{"compound": "HfSe6VZr", "space_group": "R3, #146", "system": "in the unit cell of HfZrVS6", "method": "HSE12s", "max. atomic spin moment ms [Bohr magnetons]": 1.841}
{"compound": "GaInSc2", "space_group": "P4/mmm, #123", "method": "DFT-r2SCAN", "Néel temperature [K]": 138, "mean-field ordering temperature [K]": 221, "Curie-Weiss temperature θCW [K]": 184}
{"compound": "ScTi2Co9", "space_group": "R-3m", "method": "DFT-r2SCAN", "Vzz at the Sc nucleus [×10²¹ V/m²]": 3.07, "ηQ(Sc)": 0.01, "absolute value of eQV_zz/h at the scandium nucleus [MHz]": 16.3, "highest-frequency Sc NQR line [MHz]": 3.50, "Vzz at the Ti nucleus [×10²¹ V/m²]": 1.74, "ηQ(Ti)": 0.12}
{"compound": "GeS4Sr2", "space_group": "P21/m, #11", "system": "holes", "method": "r2SCAN + SOC", "maximum S²σ/τ at 300 K [×10¹⁰ W/(m K² s)]": 10, "maximum S²σ/τ at 600 K [×10¹⁰ W/(m K² s)]": 21, "maximum S²σ/τ at 900 K [×10¹⁰ W/(m K² s)]": 30}
{"compound": "CuPbSScSe2", "space_group": "Cmcm, #63", "method": "DFT-r2SCAN", "E_hull [meV per atom]": 15, "crystal binding energy relative to isolated atoms [eV/atom]": 4.26, "mass density [g/cm^3]": 6.53, "ΔEf with SOC [eV/atom]": -1.096}
{"compound": "CaPtSn", "space_group": "Pnma, #62", "method": "DFT-r2SCAN", "mean on-site interatomic force constant (IFC) for Ca [N/m]": 68, "mean on-site interatomic force constant (IFC) for Pt [N/m]": 101, "mean on-site interatomic force constant (IFC) for Sn [N/m]": 130}
{"compound": "NaF", "space_group": "I4/mmm", "method": "r2SCAN+rVV10", "lowest optical-branch frequency at the BZ center (negative for an imaginary mode) [cm^-1]": 102.9}
{"compound": "NNbTi4", "space_group": "C2/c, #15", "method": "DFT-r2SCAN", "wavelength of the dip in reflectivity [nm]": 390, "reflectivity at the dip [%]": 50}
{"compound": "InScSe2", "space_group": "R-3m, #166", "system": "V_Sc⁰, calculated in a cell of 28 atoms", "method": "mBEEF", "theoretical largest energy gap near the Fermi level [eV]": 0.627, "theoretical electronic gap between occupied and empty levels [eV]": 0.000}
{"compound": "PtSe", "space_group": "R3m, #160", "system": "under biaxial strain of +1% in the (0001) plane", "method": "PET-OMAD-S (machine-learned potential)", "lowest optical-branch frequency at the BZ center (negative for an imaginary mode) [cm^-1]": 74.78}
{"compound": "Hg2Co3O8", "space_group": "P-1", "method": "r2SCAN+U", "Curie-Weiss temperature θCW [K]": -5.0}
{"compound": "monolayer BiOBr on TaN(100)", "method": "r2SCAN+rVV10", "interlayer distance [Å]": 2.84, "work function Φ of the contact [eV]": 3.05, "vacuum level with the sheet relative to that without it [eV]": 1.04}